Computed values

compound  space group  functional  result
calcium scandate  No. 63  r2SCAN  volume of the conventional unit cell 331.5 Å³; number of atoms in the cell 28
Ag2F3  No. 15  r2SCAN  volume of the conventional unit cell (Z = 4) 292.2 Å³
CuMo2B2  No. 71  r2SCAN  volume of the unit cell 104.6 Å³; number of formula units Z 2; volume per atom 10.46 Å³
lanthanum oxybromide  No. 129  r2SCAN  unit-cell volume 131.0 Å³; number of atoms in the cell 6
Zn3IrCa4  No. 25  r2SCAN  conventional cell volume (8 atoms) 200.0 Å³
FeMn3  No. 65  r2SCAN  cell volume (Z = 2) 108.0 Å³
alpha-quartz silicon dioxide  No. 154  PET-OMat-S (machine-learned potential)  volume of the unit cell 119.7 Å³; number of atoms in the cell 9
tungsten disulphide  No. 160  LDA  volume of the conventional unit cell (hexagonal axes) 154.6 Å³; number of formula units Z 3
MoTa2HfC4  No. 25  r2SCAN  unit cell volume 89.96 Å³; number of formula units Z 1
In2Pd  No. 225  HSE06  unit cell volume (12 atoms) 262.6 Å³
Ni2ErGe2  No. 139  r2SCAN  unit-cell volume 156.4 Å³; number of atoms in the cell 10
GaIn2BN4  No. 38  r2SCAN  volume of the unit cell (Z = 2) 189.2 Å³
Ga2BaSiS6  No. 1  HSE06  unit cell volume 234.5 Å³; number of atoms in the cell 10
Zn5S4Te  No. 82  PBEsol  volume of the conventional unit cell 414.5 Å³; number of formula units Z 2
ULaAs2  No. 123  MS-PBEl  cell volume (Z = 1) 107.4 Å³
Ga2In7CdON9  No. 26  r2SCAN  unit cell volume 587.2 Å³; number of atoms in the cell 40
InGa3Te4  I422  r²SCAN+rVV10  volume of the conventional unit cell 460.3 Å³; number of atoms in the cell 16
LiMgGeOsO6  No. 34  r2SCAN  conventional cell volume 202.0 Å³; number of atoms in the cell 20
2H-WSSe  No. 186  GFN1-xTB (tight binding)  unit cell volume 106.6 Å³; number of formula units Z 2; volume per atom 17.76 Å³
BaLiAs  No. 129  PBEsol  volume of the unit cell 152.4 Å³; number of atoms in the cell 6
Pt2SSe2Te  No. 156  optB88-vdW  volume of the unit cell 134.5 Å³; number of atoms in the cell 6; volume per atom 22.41 Å³
TiAu2  Immm  r2SCAN  unit-cell volume (Z = 2) 101.3 Å³
C49 HfSi2  Cmcm  SevenNet-l3i5 (machine-learned potential)  cell volume V (12 atoms) 196.9 Å³
Ag4SrGe3  No. 123  MACE-MPA-0 (machine-learned potential)  unit cell volume 172.2 Å³; number of atoms in the cell 8; volume per atom 21.53 Å³